DFT results

With r2SCAN meta-GGA, we obtain for β-Au2CuAl a colour CIELAB (L*) of 79, a colour CIELAB (a*) of 10, a colour CIELAB (b*) of 1 and a colour CIELAB (C*) of 10. Calculations on Cu3 Ga1 La2 (space group Imm2) with r2SCAN meta-GGA yield a colour CIELAB (L*) of 80, a colour CIELAB (a*) of 0.00, a colour CIELAB (b*) of 7 and a colour CIELAB (C*) of 7. With r2SCAN meta-GGA, we obtain for Ag2 La3 Pt1 (space group Cmmm) a colour CIELAB (L*) of 77, a colour CIELAB (a*) of -8, a colour CIELAB (b*) of 6 and a colour CIELAB (C*) of 11. Calculations on Al4 Fe5 V1 (space group P4/mmm) with r2SCAN meta-GGA yield a colour CIELAB (L*) of 78, a colour CIELAB (a*) of 1, a colour CIELAB (b*) of 0.00 and a colour CIELAB (C*) of 1. With r2SCAN meta-GGA, we obtain for Rh1 Sr2 Zn5 (space group I4mm) a colour CIELAB (L*) of 82, a colour CIELAB (a*) of 1, a colour CIELAB (b*) of 2 and a colour CIELAB (C*) of 3. With r2SCAN meta-GGA, we obtain for Mg4IrIn3 (space group P4/mmm) a colour CIELAB (L*) of 89, a colour CIELAB (a*) of 4, a colour CIELAB (b*) of 0.00 and a colour CIELAB (C*) of 4. With r2SCAN meta-GGA, we obtain for Pd5 Pt1 Sc4 (space group C2/m) a colour CIELAB (L*) of 75, a colour CIELAB (a*) of -1, a colour CIELAB (b*) of 8 and a colour CIELAB (C*) of 8. With r2SCAN meta-GGA, we obtain for Ge3 La2 Si1 Zn4 (space group P-4m2) a colour CIELAB (L*) of 81, a colour CIELAB (a*) of 0.00, a colour CIELAB (b*) of 0.00 and a colour CIELAB (C*) of 0.00. With r2SCAN meta-GGA, we obtain for Ga1 Mg1 Pd1 Y1 (space group F-43m) a colour CIELAB (L*) of 69, a colour CIELAB (a*) of 10, a colour CIELAB (b*) of -4 and a colour CIELAB (C*) of 11. Calculations on La2Pd4PtSn3 (space group P-4m2) with r2SCAN meta-GGA yield a colour CIELAB (L*) of 77, a colour CIELAB (a*) of -2, a colour CIELAB (b*) of 7 and a colour CIELAB (C*) of 8. With r2SCAN meta-GGA, we obtain for Nb14 Pd1 Ta1 (space group Cmmm) a colour CIELAB (L*) of 83, a colour CIELAB (a*) of 2, a colour CIELAB (b*) of 6 and a colour CIELAB (C*) of 6. Calculations on Au4 Y3 (space group R-3) with r2SCAN meta-GGA yield a colour CIELAB (L*) of 81, a colour CIELAB (a*) of 0.00, a colour CIELAB (b*) of 19 and a colour CIELAB (C*) of 19. With r2SCAN meta-GGA, we obtain for Cu2Au5Zn2 (space group C2/m) a colour CIELAB (L*) of 89, a colour CIELAB (a*) of 2, a colour CIELAB (b*) of 12 and a colour CIELAB (C*) of 12. Calculations on Ir1 La1 Mg1 (space group P-62m) with r2SCAN meta-GGA yield a colour CIELAB (L*) of 78, a colour CIELAB (a*) of -1, a colour CIELAB (b*) of 0.00 and a colour CIELAB (C*) of 1. Calculations on In2 Rh1 S4 (space group Imma) with r2SCAN meta-GGA yield a colour CIELAB (L*) of 58, a colour CIELAB (a*) of -2, a colour CIELAB (b*) of -6 and a colour CIELAB (C*) of 7. With r2SCAN meta-GGA, we obtain for RhPt3Ga (space group Cmcm) a colour CIELAB (L*) of 85, a colour CIELAB (a*) of 0.00, a colour CIELAB (b*) of 4 and a colour CIELAB (C*) of 4. With r2SCAN meta-GGA, we obtain for Ge2 Ir1 La1 Pd1 (space group P4/nmm) a colour CIELAB (L*) of 72, a colour CIELAB (a*) of 9, a colour CIELAB (b*) of 8 and a colour CIELAB (C*) of 12. Calculations on D019 Fe3Sn (space group P6_3/mmc) with r2SCAN meta-GGA yield a colour CIELAB (L*) of 77, a colour CIELAB (a*) of -1, a colour CIELAB (b*) of -1 and a colour CIELAB (C*) of 2. With r2SCAN meta-GGA, we obtain for Y5In2Ga2 (space group Cmce) a colour CIELAB (L*) of 75, a colour CIELAB (a*) of 2, a colour CIELAB (b*) of 6 and a colour CIELAB (C*) of 7. Calculations on Al1 Ir6 Sc5 (space group Immm) with r2SCAN meta-GGA yield a colour CIELAB (L*) of 78, a colour CIELAB (a*) of 1, a colour CIELAB (b*) of 19 and a colour CIELAB (C*) of 19. Calculations on Au2 Ge1 Sr2 (space group C2/m) with r2SCAN meta-GGA yield a colour CIELAB (L*) of 77, a colour CIELAB (a*) of -1, a colour CIELAB (b*) of 7 and a colour CIELAB (C*) of 7. Calculations on Sc5Co2 (space group C2/c) with r2SCAN meta-GGA yield a colour CIELAB (L*) of 79, a colour CIELAB (a*) of 0.00, a colour CIELAB (b*) of 0.00 and a colour CIELAB (C*) of 0.00. Calculations on La1 Rh3 Y2 (space group P-3m1) with r2SCAN meta-GGA yield a colour CIELAB (L*) of 72, a colour CIELAB (a*) of 5, a colour CIELAB (b*) of 2 and a colour CIELAB (C*) of 6. With r2SCAN meta-GGA, we obtain for In1 Mg3 Zn1 (space group C2/m) a colour CIELAB (L*) of 95, a colour CIELAB (a*) of 0.00, a colour CIELAB (b*) of 0.00 and a colour CIELAB (C*) of 0.00.